Calculated properties

When Fr3KHg2F9 in P-3m1 is calculated with r2SCAN, the average on-site plus induced spin moment μs per Hg is 0.35 Bohr magnetons. We ran r²SCAN+U on MgAl4VO8 in R3m and found that its average on-site plus induced spin moment μs per V is 3 Bohr magnetons. When SrNi2Pt3 in P6/mmm is calculated with r2SCAN, the average on-site plus induced spin moment μs per Ni is 0.59 Bohr magnetons. When AgS2O6F2 in P-1 is calculated with r²SCAN+rVV10, the average on-site plus induced spin moment μs per Ag is 1 Bohr magnetons. We ran r2SCAN on Ti2MnSi2 in P4/mbm and found that its average on-site plus induced spin moment μs per Mn is 2.16 Bohr magnetons. We ran r2SCAN on Zn13Fe in C2/m and found that its average on-site plus induced spin moment μs per Fe is 1.5 Bohr magnetons. When MoNa2Br6 in R-3 is calculated with r²SCAN+U+rVV10, the average on-site plus induced spin moment μs per Mo is 2 Bohr magnetons. When Rh2VTa in P4/mmm is calculated with r2SCAN (remark: With all its spins parallel, the crystal lies 13 meV per spin above this order in r2SCAN, which is far more than in the model. So its spins don't follow the model, and none of these values can be relied on), the average on-site plus induced spin moment μs per V is 1.08 Bohr magnetons. When RuZnBa2O6 in Fm-3m is calculated with r2SCAN, the average on-site plus induced spin moment μs per Ru is 1.98 Bohr magnetons. We ran r2SCAN on VMn2Tl2Se4 in C2/m and found that its average on-site plus induced spin moment μs per Mn is 4.67 Bohr magnetons and its average on-site plus induced spin moment μs per V is 2.76 Bohr magnetons. When RuFeP in P4/nmm is calculated with r2SCAN, the average on-site plus induced spin moment μs per Fe is 2.97 Bohr magnetons.